Q: What does r2SCAN meta-GGA give for cobalt replacing titanium at the interface of C54 TiSi2(010) on Si(001) (at a coverage of 1.35 × 10¹⁴ atoms cm⁻²) (remark: another sort of site lies lower; the contact is strongly strained; an idealized interface; this method failed its lab check)?
A: The substitutional site energy on the Ti site in the first atomic layer of C54-TiSi2, relative to the main interface site is 0.00 eV, the ΔE vs. main interface site (Si site, atomic layer 1 of Si) is -1.22 eV, the energy change on moving the impurity from the main interface site to a substitutional Ti site in the second atomic plane of C54-TiSi2 is 0.09 eV, the ΔE for Ti-site substitution in atomic layer 3 of C54-TiSi2, relative to the main interface site is 0.70 eV, the relative substitution energy, Ti site, C54-TiSi2 bulk, vs. main interface site is 1.16 eV and the relative energy of the interstitial in the interior of C54-TiSi2 (main interface site = 0) is 0.58 eV.

Task: estimate the r2SCAN meta-GGA result for In in place of Ge at the interface of NiGe(212) on Ge(001) (1.55×10¹⁴ per cm²) (remark: the contact is strongly strained; an idealized interface; this method failed its lab check).
Answer: relative energy when substituting for Ge in the bulk-like region of Ge (main interface site = 0) 0.87 eV, energy at the substitutional site in the seventh Ge atomic layer relative to the main interface site 0.84 eV, dopant energy on the Ge lattice site in the third Ge atomic layer from the interface, relative to the primary interface site 0.33 eV, relative energy (Ge site in the 2nd Ge atomic layer vs. main interface site) 0.09 eV, ΔE vs. main interface site (Ge site, atomic layer 1 of Ge) 0.02 eV and dopant energy on the Ge lattice site in the second NiGe atomic layer from the interface, relative to the primary interface site 0.10 eV